GeBi2S2Te2 (space group R3m) was studied in DFT-LDA, where its volume of the unit cell (hexagonal axes) equals 543.8 Å³, its number of atoms in the cell equals 21 and its volume per atom equals 25.90 Å³. Within GGA-PBEsol, double perovskite Ba2ScTaO6 (space group Fm-3m) is found to have a unit cell volume of 551.2 Å³ and a number of atoms in the cell of 40. Within r²SCAN, orthorhombic ZrSiSb (space group No. 62) is found to have a unit cell volume of 247.0 Å³ and a number of atoms in the cell of 12. rhombohedral CdBe4S4Te (space group No. 160) was studied in PET-OMat-S (machine-learned potential), where its conventional cell volume (hexagonal axes, 30 atoms) equals 540.2 Å³. RuO2 (space group P42/mnm) was studied in r²SCAN, where its volume of the unit cell (6 atoms) equals 62.57 Å³. Ca2ZrTiO6 (space group Pmm2) was studied in SevenNet-l3i5 (machine-learned potential) (remark: doubtful: it relaxed to a cell whose proportions differ from the given one's by over 8%), where its unit cell volume (10 atoms) equals 140.4 Å³ and its volume per atom equals 14.04 Å³. tetragonal BaPt3Ge (space group No. 99) was studied in r²SCAN, where its cell volume V (5 atoms) equals 101.9 Å³ and its volume per atom equals 20.37 Å³. CuSnAl (space group Fmmm) was studied in GGA-PBEsol, where its unit cell volume (24 atoms) equals 417.9 Å³. tetragonal SrCa4O5 (space group No. 87) was studied in r²SCAN, where its volume of the conventional unit cell (20 atoms) equals 289.0 Å³ and its volume per atom equals 14.45 Å³. Sr3V2O8 (space group R-3m) was studied in GGA-PBEsol, where its unit cell volume (hexagonal axes, Z = 3) equals 538.2 Å³. rhombohedral HgIn4Sb4S (space group No. 160) was studied in SOGGA, where its volume of the conventional unit cell (hexagonal axes, Z = 3) equals 976.9 Å³. Within r²SCAN, monoclinic La8Fe2As9 (space group No. 12) is found to have a conventional cell volume of 1040 Å³, a number of atoms in the cell of 38 and a volume per atom of 27.38 Å³. trigonal Ti2WCN2 (space group No. 156) was studied in GGA-PBEsol, where its unit-cell volume (6 atoms) equals 58.10 Å³. tetragonal Pt4Ru5 (space group No. 139) was studied in PET-OMat-S (machine-learned potential), where its unit cell volume equals 262.5 Å³ and its number of atoms in the cell equals 18. Within r²SCAN, tetragonal KBiF4 (space group No. 141) is found to have a unit cell volume (Z = 4) of 389.1 Å³. Within r2SCAN+rVV10, Ruddlesden–Popper Sr3Ti2O7 is found to have a volume of the unit cell of 307.2 Å³ and a number of atoms in the cell of 24. monoclinic PtVMoSe6 (space group No. 8) was studied in r2SCAN+rVV10, where its unit cell volume (18 atoms) equals 368.4 Å³. monoclinic Hg6SSe5 (space group No. 8) was studied in GGA-PBE, where its unit cell volume equals 724.1 Å³, its number of formula units Z equals 2 and its volume per atom equals 30.17 Å³. Within PET-OMat-S (machine-learned potential), Ti5Nb2NiSi8 (space group Pm) is found to have a volume of the conventional unit cell (Z = 1) of 238.9 Å³ and a volume per atom of 14.93 Å³. orthorhombic Pd6In5Ga (space group No. 65) was studied in r²SCAN, where its unit cell volume (24 atoms) equals 408.2 Å³ and its volume per atom equals 17.01 Å³. hexagonal CoNiP was studied in r²SCAN, where its unit cell volume (Z = 3) equals 94.77 Å³. perovskite potassium trifluoromagnesate was studied in GGA-PBEsol, where its cell volume V equals 63.60 Å³ and its number of formula units Z equals 1. Within r2SCAN+rVV10, cubic CsNa2Sb (space group No. 225) is found to have a unit cell volume (Z = 4) of 512.5 Å³. RbCsI2O6 (space group Pm) was studied in GGA-PBEsol, where its cell volume equals 188.2 Å³ and its number of formula units Z equals 1.